DFT results

compound; symmetry; functional; remark; result
K2ScO6Cl; Fm-3m; MACE-MPA-0 (machine-learned potential); -; "volume of the unit cell (40 atoms) 481.0 Å³; volume per atom 12.02 Å³"
C12H10Br6CuN2O2; P2_1/c; r2SCAN+rVV10; -; unit cell volume (66 atoms) 929.9 Å³
Mg-Ga compound MgGa3; I4/mmm; r2SCAN meta-GGA; -; unit cell volume (Z = 2) 142.8 Å³
Ba-Sr-Hg-Pb compound BaSrHgPb; F-43m; r2SCAN meta-GGA; -; "volume of the conventional unit cell (16 atoms) 571.8 Å³; volume per atom 35.74 Å³"
VMnC (vanadium manganese carbide); P4/mmm; r2SCAN meta-GGA; -; "unit cell volume 33.21 Å³; number of formula units Z 1"
CaAl2; R-3m; PET-MAD-S 1.6 (machine-learned potential); doubtful: it relaxed to a cell whose proportions differ from the given one's by over 8%; volume of the conventional unit cell (hexagonal axes, 9 atoms) 213.7 Å³
TaNb3Au8; Immm; r2SCAN meta-GGA; -; "volume of the conventional unit cell 412.3 Å³; number of formula units Z 2"
Mo2C (molybdenum carbide); Pbcn; PET-MAD (a learned potential that was trained on r2SCAN), at its own relaxed structure and not DFT's; -; "unit cell volume 149.3 Å³; number of atoms in the cell 12"